Calculated properties

With r2SCAN+U+rVV10, we obtain for KCoFe2Br8 in P1 a mean Bader charge (K) of 0.87 e, a mean Bader charge (Co) of 1.14 e, a mean Bader charge (Fe) of 1.31 e and a mean Bader charge (Br) of -0.58 e.
With r2SCAN, we obtain for Ti<sub>2</sub>Ni in Fd-3m a states at the Fermi level of 1.07 per eV per atom.
With r2SCAN with spin–orbit coupling, we obtain for La2CrC2 in P42/mnm a magnetic anisotropy constant of 0.37 MJ/m³, a magnetic anisotropy energy of 0.20 meV per magnetic atom and a spin magnetisation of 0.13 T.
With PET-OMat-S (machine-learned potential), we obtain for Cs<sub>2</sub>PtHgBr<sub>6</sub> in I4/mmm a volume of 37 Å³ per atom.
Calculations on C10H18N8NiO2 in P-1 with r2SCAN+rVV10 yield a mean Bader charge (Ni) of 0.95 e, a mean Bader charge (C) of 0.47 e, a mean Bader charge (O) of -0.55 e, a mean Bader charge (N) of -0.75 e and a mean Bader charge (H) of 0.08 e.
With r2SCAN shifted to the HSE06 gap, we obtain for Rb<sub>2</sub>ZrF<sub>6</sub> (rubidium hexafluorozirconate) in P-3m1 a refractive index at long wavelengths of 1.48, an electronic permittivity of 2.18, a refractive index at 589 nm of 1.49, a birefringence at long wavelengths of 0.018, a birefringence at 589 nm of 0.019 and a Abbe number of 90.
Calculations on ScNi<sub>4</sub>Pd in F-43m with r2SCAN yield a shear modulus of 84.5 GPa, a Young's modulus of 219 GPa, a Poisson ratio of 0.30, a density of 8.45 g/cm³, a hydrostatic bulk modulus of 179 GPa and a universal anisotropy index of 0.03.
Calculations on ScSiTe<sub>3</sub> in P-31m with SCAN+rVV10 yield a volume of 31 Å³ per atom.